Calculated properties

At the r²SCAN+U level, HgPuO$_4$ (P2$_1$/c, No. 14) shows a distance to the convex hull of 127 meV per atom and a theoretical density of 8.50 g cm⁻³. At the r²SCAN+rVV10 level, BaP$_3$ (C2/m, No. 12) shows a distance to the convex hull of 0.0 meV per atom, a cohesive energy E$_c$ of 4.07 eV per atom and a theoretical density of 3.89 g cm⁻³. According to r²SCAN+rVV10, (N$_2$H$_5$)(BF$_4$) (C2/c, No. 15) has a distance to the convex hull of 115 meV per atom, a cohesive energy E$_c$ of 4.12 eV per atom and a theoretical density of 2.07 g cm⁻³. At the r²SCAN+rVV10 level, Cs$_2$HgSiCl$_6$ (Fm$\bar{3}$m, No. 225) shows a distance to the convex hull of 89 meV per atom, a cohesive energy E$_c$ of 3.11 eV per atom, a theoretical density of 3.85 g cm⁻³ and a ΔE$_f$ with SOC of -1.603 eV per atom. At the r²SCAN+rVV10 level, Y$_2$Ag$_3$ScTe$_6$ (C2/m, No. 12) shows a distance to the convex hull of 64 meV per atom, a cohesive energy E$_c$ of 4.09 eV per atom, a theoretical density of 6.50 g cm⁻³ and a ΔE$_f$ with SOC of -0.959 eV per atom. According to r2SCAN, AgGeTeO$_6$ (C2/c, No. 15) has a distance to the convex hull of 7 meV per atom, a cohesive energy E$_c$ of 3.98 eV per atom, a theoretical density of 6.23 g cm⁻³ and a ΔE$_f$ with SOC of -1.074 eV per atom. At the r²SCAN+rVV10 level, BaSrPI (R3m) shows a distance to the convex hull of 6 meV per atom, a cohesive energy E$_c$ of 3.98 eV per atom, a theoretical density of 4.30 g cm⁻³ and a ΔE$_f$ with SOC of -1.684 eV per atom. According to r2SCAN, K$_2$BaZn$_2$O$_4$ (C2/m, No. 12) has a distance to the convex hull of 49 meV per atom, a cohesive energy E$_c$ of 3.79 eV per atom and a theoretical density of 4.20 g cm⁻³. According to r2SCAN, K2Cu4Sc4S9 (C2/m) has a distance to the convex hull of 0.0 meV per atom, a cohesive energy E$_c$ of 4.70 eV per atom and a theoretical density of 3.65 g cm⁻³. According to r²SCAN+rVV10, Ba$_2$DyPaS$_6$ (P2$_1$/c, No. 14) (remark: 4f levels left out) has a distance to the convex hull of 0.0 meV per atom and a theoretical density of 5.20 g cm⁻³. According to r2SCAN, NiGa$_2$S$_4$ (C2, No. 5) has a distance to the convex hull of 54 meV per atom, a cohesive energy E$_c$ of 3.85 eV per atom and a theoretical density of 3.78 g cm⁻³. According to r²SCAN+U, CaMnGe$_2$O$_7$ (C2, No. 5) has a distance to the convex hull of 84 meV per atom and a theoretical density of 4.51 g cm⁻³. At the r2SCAN level, KSrAsO$_4$·8H$_2$O (I4$_1$md, No. 109) shows a distance to the convex hull of 0.0 meV per atom, a cohesive energy E$_c$ of 3.82 eV per atom and a theoretical density of 2.29 g cm⁻³. At the r²SCAN+U level, LiVMoF$_6$ (P$\bar{3}$1c, No. 163) shows a distance to the convex hull of 3 meV per atom and a theoretical density of 4.24 g cm⁻³. According to r²SCAN+U, Mg$_3$NpO$_6$ (R$\bar{3}$, No. 148) has a distance to the convex hull of 46 meV per atom and a theoretical density of 5.66 g cm⁻³. At the r²SCAN+rVV10 level, C$_{14}$H$_{10}$N$_2$Se (C2/c, No. 15) shows a distance to the convex hull of 239 meV per atom, a cohesive energy E$_c$ of 5.24 eV per atom and a theoretical density of 1.77 g cm⁻³. According to r2SCAN, Y2Si(PO4)2(P2O7) (P21212) has a distance to the convex hull of 11 meV per atom, a cohesive energy E$_c$ of 6.07 eV per atom and a theoretical density of 3.02 g cm⁻³. At the r2SCAN level, Na4SnSi2Se6 (C2) shows a distance to the convex hull of 0.0 meV per atom, a cohesive energy E$_c$ of 3.43 eV per atom, a theoretical density of 3.79 g cm⁻³ and a ΔE$_f$ with SOC of -0.963 eV per atom. At the r²SCAN+rVV10 level, Na6PbI8 (Fm-3m) shows a distance to the convex hull of 1 meV per atom, a cohesive energy E$_c$ of 2.76 eV per atom, a theoretical density of 4.31 g cm⁻³ and a ΔE$_f$ with SOC of -1.293 eV per atom. At the r2SCAN level, TmCuS$_2$ (Pnma, No. 62) (remark: 4f levels left out) shows a distance to the convex hull of 0.0 meV per atom and a theoretical density of 6.17 g cm⁻³. At the r²SCAN+rVV10 level, C$_7$H$_5$BrO$_2$ (P2$_1$/c, No. 14) shows a distance to the convex hull of 215 meV per atom, a cohesive energy E$_c$ of 5.14 eV per atom and a theoretical density of 1.98 g cm⁻³. According to r²SCAN+rVV10, C$_{10}$H$_6$CoN$_6$NaO$_8$ (P$\bar{1}$, No. 2) has a distance to the convex hull of 346 meV per atom, a cohesive energy E$_c$ of 5.07 eV per atom and a theoretical density of 2.12 g cm⁻³. At the r²SCAN+U level, CaVF$_6$ (C2/m, No. 12) shows a distance to the convex hull of 0.0 meV per atom and a theoretical density of 2.65 g cm⁻³. According to r²SCAN+rVV10, KCaNpBr6 (P-31c) has a distance to the convex hull of 45 meV per atom, a cohesive energy E$_c$ of 3.93 eV per atom, a theoretical density of 4.03 g cm⁻³ and a ΔE$_f$ with SOC of -2.016 eV per atom. According to r²SCAN+rVV10, Tl$_2$Sc$_2$SnS$_6$ (C2/m, No. 12) has a distance to the convex hull of 26 meV per atom, a cohesive energy E$_c$ of 4.47 eV per atom, a theoretical density of 4.93 g cm⁻³ and a ΔE$_f$ with SOC of -1.255 eV per atom. According to r2SCAN, Sr$_2$NiN$_2$ (I4/mmm, No. 139) has a distance to the convex hull of 0.0 meV per atom, a cohesive energy E$_c$ of 4.29 eV per atom and a theoretical density of 4.79 g cm⁻³. At the r²SCAN+rVV10 level, Cs2NaAlBi2 (Ibam) shows a distance to the convex hull of 0.0 meV per atom, a cohesive energy E$_c$ of 2.46 eV per atom, a theoretical density of 5.28 g cm⁻³ and a ΔE$_f$ with SOC of -0.517 eV per atom. According to r²SCAN+rVV10, Cs$_2$NaSbS$_4$ (Fddd, No. 70) has a distance to the convex hull of 80 meV per atom, a cohesive energy E$_c$ of 3.22 eV per atom, a theoretical density of 3.27 g cm⁻³ and a ΔE$_f$ with SOC of -0.989 eV per atom. According to r²SCAN+rVV10, Ag$_2$CdSiTe$_3$S (Cm, No. 8) has a distance to the convex hull of 63 meV per atom, a cohesive energy E$_c$ of 3.14 eV per atom, a theoretical density of 5.64 g cm⁻³ and a ΔE$_f$ with SOC of -0.249 eV per atom. At the r²SCAN+U level, Ag$_2$CoF$_4$ (Pbca, No. 61) shows a distance to the convex hull of 25 meV per atom and a theoretical density of 6.10 g cm⁻³. According to r²SCAN+U, MnOsSb$_2$O$_6$ (P2$_1$/c, No. 14) has a distance to the convex hull of 277 meV per atom, a theoretical density of 7.79 g cm⁻³ and a ΔE$_f$ with SOC of -1.331 eV per atom. According to r²SCAN+rVV10, C$_{14}$H$_9$IN$_4$O$_2$ (P$\bar{1}$, No. 2) has a distance to the convex hull of 403 meV per atom, a cohesive energy E$_c$ of 5.12 eV per atom, a theoretical density of 2.05 g cm⁻³ and a ΔE$_f$ with SOC of 0.053 eV per atom.